First-principles data

compound  space group  theory  unit cell volume (8 atoms) [Å³]
HgCl  I4/mmm  optB86b-vdW  220.4